Calculated properties

largely disordered Re3Ca–a-ZrO2 interface by r²SCAN (remark: a learned potential made the glass; this method failed its lab check) → effective gate work function φm,eff 3.583 eV
crystalline AlRu–a-HfO2 interface, with 4.5 interfacial O atoms per nm² by r²SCAN (remark: a learned potential made the glass; this method failed its lab check) → effective gate work function φm,eff 4.253 eV
crystalline Mo3WC4 on amorphous Al2O3 with 4.5 O/nm² between them by r²SCAN (remark: a learned potential made the glass; this method failed its lab check) → effective gate work function φm,eff 4.457 eV
largely disordered PtTl–a-Al2O3 interface by r²SCAN (remark: a learned potential made the glass; this method failed its lab check) → effective gate work function φm,eff 4.335 eV
largely disordered Al3Ru–a-HfO2 interface, with 4.5 interfacial O atoms per nm² by r²SCAN (remark: a learned potential made the glass; this method failed its lab check) → effective gate work function φm,eff 3.829 eV
MgNb–a-SiO2 interface by r²SCAN (remark: a learned potential made the glass) → effective gate work function φm,eff 3.492 eV, vacuum work function of the separated metal slab 3.333 eV
crystalline HfZrN2 on amorphous ZrO2 by r²SCAN (remark: a learned potential made the glass; this method failed its lab check) → effective gate work function φm,eff 3.393 eV
crystalline Zr3HfN4 on amorphous Al2O3 with 2 O/nm² between them by r²SCAN (remark: a learned potential made the glass; this method failed its lab check) → effective gate work function φm,eff 3.647 eV
Zr3W–a-HfO2 interface by r²SCAN (remark: a learned potential made the glass; this method failed a lab check: effective work function on HfO₂) → effective gate work function φm,eff 3.597 eV
W3Y–a-ZrO2 interface by r²SCAN (remark: a learned potential made the glass; this method failed a lab check: effective work function on HfO₂) → effective gate work function φm,eff 3.61 eV
crystalline Ru3Pb–a-Al2O3 interface, with 2 interfacial O atoms per nm² by r²SCAN (remark: a learned potential made the glass; this method failed its lab check) → effective gate work function φm,eff 4.834 eV
AuIr–a-Al2O3 interface by r²SCAN (remark: a learned potential made the glass; this method failed a lab check: effective work function on HfO₂) → effective gate work function φm,eff 4.97 eV
CdNi–a-SiO2 interface by r²SCAN (remark: a learned potential made the glass) → effective gate work function φm,eff 3.814 eV, vacuum work function of the separated metal slab 3.935 eV, rigid work of separation 0.078 J/m^2
Ti3Mg–a-ZrO2 interface by r²SCAN (remark: a learned potential made the glass; this method failed a lab check: effective work function on HfO₂) → effective gate work function φm,eff 3.610 eV
NiW–a-ZrO2 interface by r²SCAN (remark: a learned potential made the glass; this method failed a lab check: effective work function on HfO₂) → effective gate work function φm,eff 4.223 eV
crystalline AgAl on amorphous Al2O3 with 2 O/nm² between them by r²SCAN (remark: a learned potential made the glass; this method failed its lab check) → effective gate work function φm,eff 4.064 eV